[r2SCAN+rVV10] Ti3Se4 (11-20)/Cu (100) interface, fit 3: ideal work of separation (W_sep) = 1.27 J/m², shortest film–substrate distance = 2.32 Å, contact potential across the interface = -0.154 eV
[HSE06] cadmium telluride, tellurium-site vacancy neighboring chlorine on the tellurium site: binding energy E_b for E_F at the VBM (energy cost of separating the pair) = -0.51 eV
[PBEsol] YAu2In (Fm-3m), on the lattice of ZrAu2In: frequency of the lowest Γ-point optical mode (negative values denote imaginary frequencies) = 83.83 cm^-1, electron-phonon coupling constant λ = 0.576, electron mean free path at 300 K = 7.264 nm
[r2SCAN+rVV10] Ta2PtSe2S4 (C2/m): average Pt Bader charge = 0.07 e, average Ta Bader charge = 2.02 e, average Se Bader charge = -0.48 e, average S Bader charge = -0.78 e
[HSE06] Zr2AgAl (P4/mmm), +1.5% uniaxial strain along [110]: mean Fermi velocity ⟨v_F⟩ = 4.305 10⁵ m/s, total energy per atom referenced to zero strain = 0.966 meV atom⁻¹, axial stress under uniaxial loading (tensile positive) = 1.411 GPa
[r2SCAN] Ta8B11 (Imm2): E_f = -0.8 eV per atom
[r2SCAN] CaZn2Ti2O7 (Imm2): second-order elastic constant C11 = 174 GPa, second-order elastic constant C12 = 106 GPa, second-order elastic constant C13 = 78.7 GPa, second-order elastic constant C22 = 179 GPa, second-order elastic constant C23 = 92.3 GPa, second-order elastic constant C33 = 145 GPa
[dielectric-dependent PBE0] a-Si0.7Mg0.3O1.7–GaN interface (remark: a learned potential made the glass): computed gate dielectric bandgap = 8.44 eV
[LAK] Ge3SeTe2 (P3m1): computed lowest direct bandgap = 0.830 eV
[r2SCAN] HfTi3Zn2 (P4mm): ρλ along the c-axis = 17.86 10⁻¹⁶ Ω m²
[r2SCAN+rVV10 with HSE06 band edges] NdCd (111) on top of GaF3 (01-12) (remark: this method failed a lab check: a barrier's change between two metals on one substrate; 4f levels left out): E_c − E_F at the interface = 0.117 eV, E_F − E_v at the interface = 7.64 eV
[r2SCAN] Nb4AuSnB2 (P-6m2): tin electric field gradient (V_zz) = -30.6 ×10²¹ V/m², quadrupole asymmetry parameter for tin = 0.00, boron electric field gradient (V_zz) = -0.07 ×10²¹ V/m², quadrupole asymmetry parameter for boron = 0.00
[r2SCAN] Zr6Os7Al16 (Fm-3m), Mössbauer signal from 189Os nuclei: average isomer shift relative to a ¹⁸⁹Ir source = -0.49 mm/s
[GW (G₀W₀@r2SCAN)] ZnTaO3F (P-1): computed direct band gap = 7.01 eV, quasi-particle pole strength at the conduction band bottom = 0.81, bandgap calculated with spin–orbit coupling (SOC) = 6.79 eV, computed min. direct gap (incl. SOC) = 6.99 eV
[PBEsol, with the gap widened to HSE06's] Na3LaO3 (Pm-3m): ion-clamped dielectric constant (E_g increased to the HSE06 value) = 3.3, static dielectric constant with the band gap corrected to the HSE06 value = 12.4
[HSE06] La2Pt4Sb3As (P-4m2): bandgap calculated with spin–orbit coupling (SOC) = 0.00 eV
[r2SCAN] LaLuAsBi (R3m): mean density of states in a window of roughly ±0.2 eV centred on E_F = 0.122 states/eV per atom
[r2SCAN] Ca2Ni2Zn3 (C2/m): shear modulus μ = 32.0 GPa, modulus of elasticity = 82.6 GPa, Poisson's ratio = 0.29, density = 5.19 g cm⁻³, bulk modulus (K) = 63.2 GPa, universal anisotropy index A^U = 1.0
[PBEsol] FePtMn2Ni4 (Amm2): E_f = 0.0 eV per atom
[r2SCAN] Ag6Au5Zn (Immm): ρλ product along the least favorable axis = 11.5 ×10⁻¹⁶ Ω m²
[r2SCAN+U shifted to the HSE06 gap] hollandite-type manganese dioxide: index of refraction at 589 nm for light polarized perpendicular to the c-axis = 2.55, refractive index n in the crystallographic c direction at λ = 589 nm = 2.72 [lab value: MnO2 (phase not stated): refractive index = 2.25 (at 589 nm), refractive index = 2.4]
[r2SCAN] VNiPt (Pmmn): mean atomic volume = 13 Å³ per atom
[r2SCAN] ZnGaBr3 (P21/c): shear modulus μ = 5 GPa, modulus of elasticity = 13 GPa
[PBEsol] Ca2Co4B4ON (Cmmm), -1.2% uniaxial strain along [100]: mean density of states in a window of roughly ±0.4 eV centred on E_F = 0.516 states/eV per atom, total energy per atom referenced to zero strain = 1.489 meV atom⁻¹, axial stress under uniaxial loading (tensile positive) = -4.075 GPa